{"formula": "tetragonal CaAg5F8", "sg": "I-4, tetragonal", "case": "substitutional O on the F site (O_F) (2-fold site), 1/16 substitution", "xc": "PBEsol", "substitution energy [eV]": 1.66}
{"formula": "orthorhombic CsTlPuO4", "sg": "Imma, orthorhombic", "xc": "r2SCAN", "CBM effective mass [m_e]": 4.20}
{"formula": "cubic Ti6PtSn", "sg": "Pm-3, cubic", "xc": "r2SCAN", "density of states at the Fermi level [per eV per atom]": 1.00}
{"formula": "SnO on MoS2", "xc": "r2SCAN+rVV10", "Eb [meV/Å²]": 13.8, "vertical distance between the layers [Å]": 3.65, "potential step due to the interface dipole [eV]": -0.165}
{"formula": "tetragonal Ti2Ni", "sg": "I4/mcm, tetragonal", "case": "neutral interstitial N atom (N_i), 24-atom supercell", "xc": "PBEsol", "DOS within ~0.4 eV of EF [states/eV per atom]": 1.304}
{"formula": "monoclinic CaBiO2F", "sg": "P21/m, monoclinic", "xc": "r2SCAN", "stiffness matrix element C46 [GPa]": -16.5}
{"formula": "monoclinic LaTaO4", "xc": "r2SCAN", "mean Bader charge on lanthanum atoms [e]": 2.22, "mean Bader charge on tantalum atoms [e]": 3.03, "mean Bader charge on oxygen atoms [e]": -1.31}
{"formula": "rhombohedral Ni3Bi2Se2", "sg": "R-3m, rhombohedral", "xc": "r2SCAN", "Ni 3d PDOS at EF (states/eV/Ni atom)": 0.43, "Bi 6s PDOS at EF (states/eV/Bi atom)": 0.016, "Bi 6p PDOS at EF (states/eV/Bi atom)": 0.55, "Se 4p PDOS at EF (states/eV/Se atom)": 0.18}